Simulation summary

zincblende gallium(III) antimonide, Cr(i) migration, q=+1, unpaired electrons: 5 / HSE06 hybrid DFT / migration energy (Em) for three-dimensional transport: 0.42 eV
TiO2 in I41/amd, Sn migration by the interstitial mechanism, anatase, charge +4 / r2SCAN meta-GGA (remark: In r2SCAN a form with the displaced host atom further from the guest, or the host further rearranged, lies up to 0.2 eV below the lowest compact form) / migration energy (Em) for three-dimensional transport: 1.48 eV
IrRu7O16 in Immm, oxygen vacancy diffusion, path: the easiest / r²SCAN on a learned potential's paths / migration barrier Em: 1.72 eV
bulk 2H-tungsten(IV) sulfide, P(i) migration, q=-1 / HSE06 hybrid DFT / migration energy barrier Em parallel to the (0 0 1) plane: 2.37 eV
zincblende zinc monosulfide, La(i) migration, q=+3 / HSE06 hybrid DFT (remark: this method missed its lab check) / migration energy barrier for 3D percolation: 0.91 eV
θ-aluminum(III) oxide, He(i) migration, q=0 / r2SCAN meta-GGA / migration barrier along [0 1 0]: 0.86 eV / upper limit of the migration energy within the (2 0 -1) plane: 2.00 eV / upper bound to the energy barrier for migration in three dimensions: 2.36 eV
diamond-cubic elemental silicon, W(i) migration, q=0 / RPA+ on HSE06's orbitals (remark: At the highest saddle the closed shell isn't the lowest electronic state; If the spin changes on the way, to 2 unpaired electrons, the barrier in r2SCAN could be as low as 2.33 eV; If the spin changes on the way, to 2 unpaired electrons, the barrier in HSE06 could be as low as 2.27 eV; If the spin changes on the way, to 4 unpaired electrons, the barrier in r2SCAN in the smaller cell could be as low as 2.49 eV) / migration energy barrier for 3D percolation: 2.66 eV
AlN, Au migration by the interstitial mechanism, wurtzite, charge -1 / RPA+ on HSE06's orbitals (remark: this method missed its lab check) / energy barrier for diffusion within the (0 0 1) plane: 0.55 eV
zincblende gallium monophosphide, Zn(i) migration, q=0 / CCSD(T) embedded in RPA+ (remark: The program warned of gap_may_close; The region's orbitals weren't clearly set apart from the rest in both structures, so the two regions may not be alike) / migration energy barrier for 3D percolation: 1.13 eV
zircon-type hafnium(IV) silicate, F(i) migration, q=+1 / RPA+ on r²SCAN's orbitals (remark: this method missed its lab check) / migration barrier along [1 0 0]: 1.89 eV
rocksalt titanium(IV) carbide, migration of the Sn(Ti)–v(Ti) pair / r2SCAN meta-GGA (remark: The search reached its limit of time before it had tried every likely hop, so a lower path is likelier than usual; In r2SCAN the search met a form with two or more host atoms on other elements' sites, 4.6 eV under the path's top; The C atoms round a vacancy of Ti can bond to each other in many ways, of which a search meets only some) / migration energy (Em) for three-dimensional transport: 5.61 eV
zincblende zinc telluride, Mn(i) migration, q=+1, unpaired electrons: 4 / HSE06 hybrid DFT (remark: this method missed its lab check) / migration energy barrier for 3D percolation: 0.47 eV